{"formula": "monoclinic CN2Na2", "sg": "C2/m, monoclinic", "xc": "DFT (r2SCAN)", "CV at 50 K [J/(mol K)]": 14.5, "CV at 100 K [J/(mol K)]": 48.5, "CV at 200 K [J/(mol K)]": 79.5, "CV at 298 K [J/(mol K)]": 92.0, "CV at 600 K [J/(mol K)]": 108.5, "CV at 1000 K [J/(mol K)]": 116.5}